Simulation summary

[r²SCAN] MoP (molybdenum monophosphide) (space group P-6m2), (10-11)-oriented surface: γ_surf = 2.11 J m-2
[r²SCAN] MgSi8Sr3(10-11) surface (space group R32): γ_surf = 0.77 J m-2
[rMS-RPBEl] Co2La2Mg(100) surface (space group C2/m), 8.7 Å slab (remark: doubtful: it includes the strain energy of another functional's geometry): γ_surf = 0.85 J m-2
[r²SCAN] Zr6Rh2N (space group C2/m), (20-1) surface, ending in Zr over ZrRh: γ_surf = 1.81 J m-2
[LDA] AgZnZr4(101) surface (space group P4/mmm), 9.4 Å slab (remark: doubtful: it includes the strain energy of another functional's geometry): γ_surf = 2.02 J m-2
[r²SCAN] GeTe2 (space group I-42d), (213) surface: γ_surf = 0.31 J m-2
[r²SCAN] BeRb2Se4Zn2(010) surface (space group Ibam): γ_surf = 0.33 J m-2
[GGA-PBEsol] AgBPdPt(11-20) surface (space group R3m), 6.1 Å slab: γ_surf = 1.53 J m-2
[r2SCAN+rVV10] ScGeSe3 (space group R-3), (0001) surface: γ_surf = 0.15 J m-2
[r²SCAN] Cu2GaNi3(11-20) surface (space group P-3m1), 7.9 Å slab: γ_surf = 1.88 J m-2
[r²SCAN] Pb3SeZr5(11-22) surface (space group P63/mcm), terminated by Pb over 2 Zr: γ_surf = 1.16 J m-2
[r²SCAN] N2Th2Y(01-12) surface (space group P-3m1): γ_surf = 0.95 J m-2
[r²SCAN] Cl5LaSr(11-1) surface (space group C2/c): γ_surf = 0.26 J m-2
[r²SCAN] BaMnPr2S5(102) surface (space group I4/mcm), terminated by Pr over S: γ_surf = 0.67 J m-2
[r²SCAN] MgSi2Yb2(110) surface (space group P4/mbm), terminated by a half layer of Mg over Yb: γ_surf = 1.22 J m-2
[r²SCAN] ScAlO3 (scandium orthoaluminate) (space group P63cm), (11-20)-oriented surface: γ_surf = 1.23 J m-2